RPBE predicts that C-site As (next to 1 Si) in HfSiC2 (P3m1) (1 out of 16) has a net μ_spin per cell of 1 Bohr magnetons and a maximum local spin moment of 0.094 Bohr magnetons. PBEsol0 predicts that Tl-site Ge in antiperovskite Y3TlC (1 out of 8) has a net μ_spin per cell of 3 Bohr magnetons and a maximum local spin moment of 0.099 Bohr magnetons. PBE+D3(BJ) gives Ga-site Hg in In3GaSe3S (P3m1) (-1.6% biaxial strain in the (0001) plane (indexed on the ordered cell), 1 in 4) (remark: doubtful: the moment doesn't fit the electron count, so bands are partly filled on this k-mesh) a net μ_spin per cell of 0.555 Bohr magnetons and a maximum local spin moment of 0.030 Bohr magnetons. DFT (PBE) gives a neutral vacancy on the Ge sublattice (site 1 of 2) in HfSnGe2O8 (C2) (24 atoms/cell) a net μ_spin per cell of 4 Bohr magnetons and a maximum local spin moment of 0.816 Bohr magnetons. DFT (PBEsol) predicts that Al substituting for C (site 2 of 2) in GeC3O8 (C2) (1 in 6) has a net μ_spin per cell of 1 Bohr magnetons and a maximum local spin moment of 0.250 Bohr magnetons. DFT (PBE) predicts that a neutral Ge vacancy (site 2 of 5) in SiGe7 (Pmm2) (32-atom cell) (remark: doubtful) has a net μ_spin per cell of 0.231 Bohr magnetons and a maximum local spin moment of 0.010 Bohr magnetons. PBE+D3 gives a neutral vacancy on the Cd sublattice (5-fold site) in Cd3SiO5 (P4/nmm) (36 atoms/cell) a net μ_spin per cell of 1.925 Bohr magnetons and a maximum local spin moment of 0.360 Bohr magnetons. PBEsol+D3(BJ) gives N substituting for O (site 1 of 2) in Mg2ZnO3 (Immm) (1 in 15) a net μ_spin per cell of 1 Bohr magnetons and a maximum local spin moment of 0.413 Bohr magnetons.